formula & symmetry & functional & remark & result \\
\hline
BaFeO5Ta & No. 2 & r²SCAN+U & - & maximum local moment m_max 3.92 μB; μ_0M_s 0.00 T; FM stabilisation energy against the most favourable competing order -7.3 meV per magnetic atom \\
Co3MgZn2 & No. 191 & r²SCAN & - & maximum local moment m_max 1.77 μB; μ_0M_s 0.67 T; Fermi-level spin polarization magnitude 49 %; FM stabilisation energy against the most favourable competing order 35 meV per magnetic atom \\
Cu5FO4 & No. 1 & r²SCAN & - & maximum local moment m_max 0.62 μB; μ_0M_s 0.00 T; FM stabilisation energy against the most favourable competing order -44 meV per magnetic atom \\
ThFe2P2 & P3221 & r²SCAN & - & maximum local moment m_max 1.13 μB; μ_0M_s 0.00 T; FM stabilisation energy against the most favourable competing order -14 meV per magnetic atom \\
Ba2Sr4Cr2Ge3WO18 & P-3m1 & r²SCAN & - & maximum local moment m_max 2.31 μB; μ_0M_s 0.00 T; FM stabilisation energy against the most favourable competing order -19.2 meV per magnetic atom \\
FeNa2O6Ru & No. 14 & r²SCAN+U & - & maximum local moment m_max 3.91 μB; μ_0M_s 0.44 T; Fermi-level spin polarization magnitude 100 %; FM stabilisation energy against the most favourable competing order 8 meV per magnetic atom \\
LiV4TlC42S8 & P1 & r²SCAN & the magnetic order is undecided & maximum local moment m_max 1.33 μB; μ_0M_s 0.10 T; Fermi-level spin polarization magnitude 70 % \\
Br6IrMg & No. 5 & r²SCAN & - & maximum local moment m_max 0.46 μB; μ_0M_s 0.05 T; FM stabilisation energy against the most favourable competing order 6 meV per magnetic atom \\
FeIMnSe2 & No. 3 & r²SCAN+rVV10 & - & maximum local moment m_max 4.49 μB; μ_0M_s 0.00 T; FM stabilisation energy against the most favourable competing order -216 meV per magnetic atom \\
CsEu2F7 & No. 12 & r²SCAN+rVV10 & the magnetic order is undecided & maximum local moment m_max 5.89 μB; μ_0M_s 0.77 T; FM stabilisation energy against the most favourable competing order 0.0 meV per magnetic atom \\
N3Y2Zr2 & No. 166 & r²SCAN & - & maximum local moment m_max 0.09 μB; μ_0M_s 0.00 T; Fermi-level spin polarization magnitude 0.00 %; FM stabilisation energy against the most favourable competing order -11 meV per magnetic atom \\